First-principles data

compound & symmetry & case & theory & remark & result \\
\hline
cubic yttrium sesquioxide & - & ($\mathrm{N_{O}}$ + $\mathrm{V_{Y}}$) complex & HSE & - & metastable transition level above valence band (-1/-2) 3.45 eV; metastable transition level below conduction band (-1/-2) 2.21 eV; metastable transition level above valence band (-2/-3) 2.87 eV; metastable transition level below conduction band (-2/-3) 2.79 eV \\
monoclinic hafnium(IV) oxide & - & ($\mathrm{In_{Hf}}$ + $\mathrm{N_{O}}$) complex & PBE0 & - & metastable transition level above valence band (+3/+2) 2.01 eV; metastable transition level above valence band (+2/+1) 1.95 eV \\
4H-carborundum & - & ($\mathrm{Al_{Si}}$ + $\mathrm{Si_{C}}$) complex & r²SCAN & Al_Si–Si_C(+4) may not be converged & metastable transition level above valence band (+4/+3) -0.04 eV \\
low quartz (silicon(IV) oxide) & - & ($\mathrm{As_{Si}}$ + $\mathrm{C_{Si}}$) complex & HSE & - & metastable transition level above valence band (+1/0) 4.20 eV; metastable transition level below conduction band (+1/0) 3.58 eV \\
β-gallium sesquioxide & C2/m & $\mathrm{S_{O}}$ center & HSE & - & metastable transition level above valence band (+3/+2) 0.53 eV; metastable transition level below conduction band (+3/+2) 3.65 eV; metastable transition level above valence band (+2/+1) 2.06 eV; metastable transition level below conduction band (+2/+1) 2.13 eV; metastable transition level above valence band (+1/0) 1.05 eV; metastable transition level below conduction band (+1/0) 3.14 eV \\
wurtzite gallium mononitride & - & ($\mathrm{Al_{Ga}}$ + $\mathrm{F_{N}}$) complex & HSE & - & metastable transition level above valence band (+2/+1) 2.78 eV; metastable transition level below conduction band (+2/+1) 0.42 eV; metastable transition level above valence band (+1/0) 2.34 eV; metastable transition level below conduction band (+1/0) 0.86 eV \\
anatase titanium(IV) oxide & - & $\mathrm{N_{O}}$ center & r²SCAN & - & metastable transition level above valence band (0/-1) 0.99 eV \\
β-trisilicon tetranitride & P6$_3$/m & ($\mathrm{Al_{Si}}$ + $\mathrm{Si_{N}}$) complex & HSE & - & metastable transition level above valence band (0/-1) 3.97 eV; metastable transition level below conduction band (0/-1) 1.80 eV; metastable transition level above valence band (-1/-2) 3.47 eV; metastable transition level below conduction band (-1/-2) 2.31 eV \\